Cu3SnS4 (I-42m), (102) surface by DFT-r2SCAN → H2O adsorption energy ΔE_ads in the molecular state from r2SCAN -0.97 eV
LiIr4Al3 (I4/mmm), (100) surface by DFT-r2SCAN → H2O adsorption energy ΔE_ads in the molecular state from r2SCAN -0.58 eV